Task: estimate the r2SCAN+rVV10 result for Sr2GeSe2S2 (P21/m).
Answer: r.m.s. amplitude of vibration of strontium parallel to the a axis at 298 K 0.116 Å, r.m.s. amplitude of vibration of strontium parallel to the b axis at 298 K 0.149 Å, root mean square atomic displacement (Sr, ∥ c, 298 K) 0.099 Å, r.m.s. amplitude of vibration of germanium parallel to the a axis at 298 K 0.095 Å, r.m.s. amplitude of vibration of germanium parallel to the b axis at 298 K 0.101 Å and root mean square atomic displacement (Ge, ∥ c, 298 K) 0.099 Å

Q: What does DFT (LDA) give for RhZn7 (Fm-3m, no. 225)?
A: The near-Fermi-level density of states (DOS, window half-width ≈ 0.4 eV) is 0.328 states/eV per atom.

Task: estimate the r2SCAN+rVV10 result for ThGeTe (I4/mmm, no. 139).
Answer: thorium electric field gradient (Vzz) 5.93 ×10²¹ V/m², quadrupole asymmetry parameter for thorium 0.00, Th quadrupolar coupling constant CQ (absolute value) 446 MHz, highest NQR transition frequency for Th 134 MHz, germanium electric field gradient (Vzz) -21.8 ×10²¹ V/m² and quadrupole asymmetry parameter for germanium 0.74

Task: estimate the r2SCAN+rVV10 result for Sr2PdSb3 (Pmm2, no. 25).
Answer: unscreened Drude plasma energy 2.94 eV, smallest eigenvalue of the unscreened plasma frequency tensor 2.81 eV, lowest plasmon energy 12.42 eV, plasmonic FOM (−Re ε/Im ε) at 633 nm 0.04, αs (opaque sample) 51 % and luminous transmittance of a 10 nm thick film 33 %

Task: estimate the DFT-r2SCAN result for YTa2Ga2 (I4/mmm).
Answer: interband contribution to ε2 at 3 eV 18 and interband contribution to ε2 at 5 eV 8.6

Q: What does r2SCAN+rVV10 with HSE06 band edges give for a tin-site vacancy (V_Sn) in Ag2MgSnSe4 (I-4, no. 82) (in the growth that favours it most) (remark: further charges may be stable)?
A: The midgap formation energy is 2.78 eV.

Q: What does DFT-r2SCAN give for LiNiSn (P63/mmc)?
A: The cell volume per atom is 15.2 Å^3/atom.

Task: estimate the r2SCAN+rVV10 result for K3Na3CdCl8 (R-3m, no. 166).
Answer: in-plane (ab) hole effective mass 4.4 m_0 and c-axis hole mass mh,c 11 m_0

Q: What does SCAN+rVV10 give for a neutral Se vacancy (3-fold site) in Al2Se5 (C2/m) (42-atom cell, Se-rich) (remark: doubtful: it includes the strain energy of another functional's geometry)?
A: The ΔEf is 3.54 eV.

Task: estimate the r2SCAN + spin-orbit coupling result for mobile electrons in Y2ScAlO6 (P21/c, no. 14).
Answer: Seebeck coefficient (1e+18 cm⁻³ doping, 900 K) -702 μV/K, Seebeck coefficient (1e+19 cm⁻³ doping, 900 K) -504 μV/K, Seebeck coefficient (1e+20 cm⁻³ doping, 900 K) -309 μV/K and Seebeck coefficient (1e+21 cm⁻³ doping, 900 K) -135 μV/K

Q: What does r2SCAN+rVV10 shifted to the HSE06 gap give for Rb2Y2Te3S (P3m1, no. 156)?
A: The n(0) is 2.41, the electronic part of the relative permittivity (εel) is 5.83, the optical constant n at 589 nm is 2.67, the long-wavelength birefringence is 0.121, the birefringence value (Δn) at λ = 589 nm is 0.234 and the direct absorption onset at α = 1 μm⁻¹ is 2.80 eV.

Q: What does r2SCAN+U give for HfVO4 (C2/m, no. 12) (at 600 K)?
A: The lattice thermal conductivity κL of an individual 100 nm crystallite along the a axis is 2.6 W/mK, the κL along b in a single 100 nm grain is 3.9 W/mK and the lattice thermal conductivity along the c axis within a single 100 nm grain is 2.4 W/mK.